{"compound": "K5CmMo4O16", "space_group": "No. 10", "method": "r2SCAN", "m_e*[010] [m_0]": 1.6, "electron effective mass m_e* at 3° from a [m_0]": 6.6, "electron effective mass at 3° from the normal to the ab plane [m_0]": 41}
{"compound": "AgN3O4", "space_group": "No. 61", "method": "r2SCAN", "c-axis electron effective mass [m_0]": 4.7, "m_e*[010] [m_0]": 7.6, "electron effective mass m_e* along the a direction [m_0]": 7.9}
{"compound": "CuCd2GaS4", "space_group": "No. 8", "method": "r2SCAN", "m_e*[010] [m_0]": 0.13, "electron effective mass in a direction tilted 5 degrees from the c axis [m_0]": 0.17, "m_n* at 5° to the bc-plane normal [m_0]": 0.21}
{"compound": "SrFe(SeO4)2", "space_group": "No. 2", "method": "r2SCAN+U", "electron effective mass m_e* at 22° from a [m_0]": 0.47, "effective electron mass along a direction 8° from [010] [m_0]": 0.48, "m_e* (⊥ ab) [m_0]": 0.58}
{"compound": "Fr2TlMo3F12", "space_group": "No. 166", "method": "r2SCAN+U", "m_e* (∥ ab) [m_0]": 0.98, "c-axis electron effective mass [m_0]": 8.4}
{"compound": "Na3Tl3CdCl8", "space_group": "R-3m", "method": "r2SCAN+rVV10", "m_e* (∥ ab) [m_0]": 0.58, "c-axis electron effective mass [m_0]": 0.73}
{"compound": "KTl2MnBr6", "space_group": "P-1", "method": "r2SCAN+U+rVV10", "electron effective mass m_e* at 3° from a [m_0]": 0.97, "electron mass 6° off the [111] direction [m_0]": 3.0, "electron mass 8° off the [01−1] direction [m_0]": 14}
{"compound": "Cs2RbMnF6", "space_group": "No. 87", "method": "r2SCAN+U", "m_e* (∥ ab) [m_0]": 3.3}